Task: estimate the DFT-PBEsol result for MgBeMn2Te4 (Cm).
Answer: conventional cell volume (16 atoms) 450.3 Å³ and volume per atom 28.14 Å³

Task: estimate the DFT-r2SCAN result for La2Rh3IrSi4 (P-4m2).
Answer: conventional cell volume 176.4 Å³, number of formula units Z 1 and volume per atom 17.64 Å³

Task: estimate the MACE-MPA-0 (machine-learned potential) result for cadmium(II) selenide (P63mc).
Answer: conventional cell volume (Z = 8) 484.8 Å³

Q: What does DFT-PBEsol give for Ti3W3Al2 (R32)?
A: The conventional cell volume (hexagonal axes, 24 atoms) is 371.2 Å³.

Task: estimate the DFT-r2SCAN result for Sc2W4Si5 (Ibam).
Answer: conventional cell volume 667.0 Å³, number of atoms in the cell 44 and volume per atom 15.16 Å³

Q: What does DFT-PBEsol give for K4Mg4As2BiSb (I4mm)?
A: The conventional cell volume is 700.9 Å³ and the number of formula units Z is 2.

Task: estimate the optB88-vdW result for GaBPAs (R3m).
Answer: conventional cell volume (hexagonal axes) 213.4 Å³, number of formula units Z 3 and volume per atom 17.78 Å³

Task: estimate the DFT-PBEsol result for Ni2TiIn (Fm-3m).
Answer: conventional cell volume (Z = 4) 220.0 Å³

Task: estimate the DFT-r2SCAN result for Sr2NiCu3As4 (P-4m2).
Answer: conventional cell volume 182.7 Å³, number of atoms in the cell 10 and volume per atom 18.27 Å³

Q: What does PET-MAD-S 1.6 (machine-learned potential) give for Ba2Cd2Au4ZnHg (C222)?
A: The conventional cell volume is 503.4 Å³ and the number of formula units Z is 2.

Task: estimate the DFT-r2SCAN result for Cd2Be3S3Se2 (Imm2).
Answer: conventional cell volume (Z = 2) 389.9 Å³

Q: What does MACE-MPA-0 (machine-learned potential) give for V4Ni2Pd (Cmmm)?
A: The conventional cell volume (Z = 2) is 181.3 Å³.